DFT results

[r2SCAN] monoclinic ZrPdZn2 (P2_1/m): ρλ figure of merit along the worst transport axis = 14.4 ×10⁻¹⁶ Ω m²
[r2SCAN] tetragonal Y2ScPd9 (P4/mmm): ρλ figure of merit along the worst transport axis = 17.7 ×10⁻¹⁶ Ω m²
[r2SCAN] hexagonal CaAgSn (P-6m2): ρλ figure of merit along the worst transport axis = 90.9 ×10⁻¹⁶ Ω m²
[r2SCAN] tetragonal TbNi2B2C (I4/mmm): ρλ figure of merit along the worst transport axis = 13.1 ×10⁻¹⁶ Ω m²
[r2SCAN] orthorhombic NbVSi (Pnma): ρλ figure of merit along the worst transport axis = 25.7 ×10⁻¹⁶ Ω m²
[r2SCAN] trigonal Ba3SrIr2O9 (P-3m1): ρλ figure of merit along the worst transport axis = 246 ×10⁻¹⁶ Ω m², transport spin polarization = -100 %
[r2SCAN] tetragonal Ir3ZnGa2 (P4/mmm): ρλ figure of merit along the worst transport axis = 20.2 ×10⁻¹⁶ Ω m²
[r2SCAN] rhombohedral CaAu4Ga2Sn (R-3m): ρλ figure of merit along the worst transport axis = 57.4 ×10⁻¹⁶ Ω m²
[r2SCAN] Ti12NbSn3 (Pmmm): ρλ figure of merit along the worst transport axis = 31.6 ×10⁻¹⁶ Ω m², transport spin polarization = 22 %
[r2SCAN] orthorhombic BaRuAl4 (Pmma): ρλ figure of merit along the worst transport axis = 42.8 ×10⁻¹⁶ Ω m²
[r2SCAN] YZn (Pnma): ρλ figure of merit along the worst transport axis = 30.3 ×10⁻¹⁶ Ω m², transport spin polarization = -6 %
[r2SCAN] tetragonal CoPt5 (P4/mmm): ρλ figure of merit along the worst transport axis = 10.2 ×10⁻¹⁶ Ω m², transport spin polarization = 14 %
[r2SCAN] hexagonal Dy2RhSi3 (P6_3/mmc): ρλ figure of merit along the worst transport axis = 35.0 ×10⁻¹⁶ Ω m²
[r2SCAN] tetragonal ScZrAuIn (P4mm): ρλ figure of merit along the worst transport axis = 14.1 ×10⁻¹⁶ Ω m²
[r2SCAN] orthorhombic Y2Ir2Ag (Immm): ρλ figure of merit along the worst transport axis = 19.6 ×10⁻¹⁶ Ω m²
[r²SCAN+rVV10] hexagonal Sr6PdSb2 (P-62m): ρλ figure of merit along the worst transport axis = 485 ×10⁻¹⁶ Ω m², transport spin polarization = 13 %
[r2SCAN] hexagonal Zr4GeC2Bi (P-6m2): ρλ figure of merit along the worst transport axis = 38.1 ×10⁻¹⁶ Ω m²
[r2SCAN] Ba2MgAg4Zn3 (P-4m2): ρλ figure of merit along the worst transport axis = 20.2 ×10⁻¹⁶ Ω m²
[r2SCAN] monoclinic Ta2RhPt6 (C2/m): ρλ figure of merit along the worst transport axis = 22.2 ×10⁻¹⁶ Ω m²
[r2SCAN] orthorhombic ScTi2Ru (Immm): ρλ figure of merit along the worst transport axis = 17.7 ×10⁻¹⁶ Ω m²
[r2SCAN] tetragonal Sr2Rh4PdSb3 (P-4m2): ρλ figure of merit along the worst transport axis = 27.4 ×10⁻¹⁶ Ω m²
[r2SCAN] hexagonal Sc2TiAl3 (P6_3/mmc): ρλ figure of merit along the worst transport axis = 30.2 ×10⁻¹⁶ Ω m²
[r2SCAN] tetragonal La2YRh4Ga3 (P-4m2): ρλ figure of merit along the worst transport axis = 20.6 ×10⁻¹⁶ Ω m²
[r2SCAN] hexagonal CsC8 (P6/mmm): ρλ figure of merit along the worst transport axis = 174 ×10⁻¹⁶ Ω m²